Cs5AgBr4 (I4/mmm, tetragonal) was studied in PET-MAD-S 1.6 (machine-learned potential), where its shear modulus (Hill average) equals 5.19 GPa, its Young's modulus (Hill average) equals 13.28 GPa, its elastic constant C11 equals 16.61 GPa, its elastic constant C12 equals 11.09 GPa, its elastic constant C13 equals 2.50 GPa and its elastic constant C33 equals 25.03 GPa.